DFT results

According to r2SCAN+rVV10, TiTa2Te6 (C2/m) has a bare plasma frequency ωpl of 2.86 eV, a root mean square (RMS) electron velocity on the Fermi surface of 3.77 ×10⁵ m/s, an interconnect figure of merit ρλ of 24.3 ×10⁻¹⁶ Ω m², a plasma frequency along the direction where it is lowest of 0.97 eV, a ħω_p (max) of 3.58 eV and a ρλ along the most favorable axis of 16.1 ×10⁻¹⁶ Ω m².
According to r²SCAN, Y₃CuGa₃Si₂ (yttrium copper gallium silicide) (P-62m, no. 189) has a CIE 1976 lightness of 77, a color coordinate a* of 5, a b* (CIELAB color) of -4 and a CIELAB chroma C* of 6.
At the r²SCAN level, BaNdNbVO6 (P-421m) shows an intermediate-to-maximum principal plasma frequency ratio of 1, a solar absorptance of a flat surface of 73 %, a visible light transmission (VLT) at 200 nm film thickness of 10 %, a localized surface plasmon resonance quality factor −ε1/ε2 at 555 nm of 0.00, a power reflection coefficient at 555 nm of 11 % and an absolute reflectance anisotropy between polarizations at 555 nm of 9 points.
According to r²SCAN, the Y-Rh-Ir compound Y₂Rh₃Ir (R-3m, no. 166) has a N_4d(EF) of Y in states/(eV·Y atom) of 0.31, a N_4d(EF) of Rh in states/(eV·Rh atom) of 0.47 and a N_5d(EF) of Ir in states/(eV·Ir atom) of 0.56.
According to r2SCAN shifted to the HSE06 gap, AcZnPuO₆ (actinium zinc plutonium oxide) (P312, no. 149) has a refractive index perpendicular to the c axis at 589 nm of 2.39 and a refractive index for 589 nm light polarised parallel to the c-axis of 2.29.
At the r2SCAN+rVV10 with HSE06 band edges level, a tin-on-sulfur antisite in orthorhombic SnS (Pnma, no. 62) (growth conditions giving the lowest defect formation energy) (remark: further charges may be stable) shows a defect formation energy of the -2 charge state for EF at the valence band edge of 2.98 eV.
At the mTASK level, Cs₄Ag₂AsBi (Amm2, no. 38) shows a directionally averaged hole effective mass (harmonic mean) of 1.919 m_e.
According to r2SCAN+rVV10 with HSE06 band edges, chlorine incorporated on the oxygen sublattice in leiteite (ZnAs₂O₄) (site multiplicity 4, Wyckoff letter e, coordinates 0.01 0.23 0.81) has a number of unpaired spins in charge state +1 of 0.00, a number of unpaired spins in charge state 0 of 1 and a number of unpaired spins in charge state -1 of 0.00.
According to r2SCAN+U, Ca2CoSi2O7 (P-421m) has an average electron effective mass of 0.50 m_e.
At the HSE06 + spin-orbit coupling level, Mg2Mo3O8 (P63mc) shows an undoped a-axis Seebeck coefficient at 900 K of -270 uV/K and a thermoelectric power of the undoped crystal parallel to the c axis at 900 K of -153 uV/K.
At the GGA-PBEsol level, SrTi₂C₂ (strontium titanium carbide) (I4/mmm, no. 139) (same cell size and shape as SrMn₂C₂) (remark: doubtful: it relaxed to a cell whose proportions differ from the given one's by over 8%) shows a frequency of the lowest Γ-point optical mode (negative values denote imaginary frequencies) of 118.2 1/cm.
At the r²SCAN level, a film of Li on ZnSe(110) shows an interfacial energy per unit area (γ_int) of -4.62 J/m2.